Pd6Pt2Zn3Cd (No. 107) was studied in r2SCAN, where its unit cell volume equals 354.8 Å³ and its number of formula units Z equals 2.
Ga3AsS2 (No. 71) was studied in SevenNet-0 (machine-learned potential) (remark: doubtful: it relaxed to a cell whose proportions differ from the given one's by over 8%), where its unit cell volume (12 atoms) equals 229.3 Å³.
Pd5AuInSb (No. 38) was studied in PBEsol, where its unit cell volume equals 257.8 Å³ and its number of atoms in the cell equals 16.
Within PET-OMAD-S (machine-learned potential), cubic perovskite CsGeBr3 is found to have a unit cell volume (Z = 1) of 163.4 Å³.
Within r2SCAN, BiSnIrO6 (No. 163) is found to have a unit cell volume of 240.3 Å³ and a number of formula units Z of 2.
In3GaTe4 (R-3m) was studied in PBEsol, where its unit cell volume (hexagonal axes, 24 atoms) equals 672.4 Å³.
Within PET-MAD-S 1.6+D3(BJ) (machine-learned potential), KCl2F (No. 123) is found to have a unit cell volume (4 atoms) of 95.77 Å³.
HfZrO4 (No. 7) was studied in PW91, where its unit cell volume equals 137.9 Å³ and its number of atoms in the cell equals 12.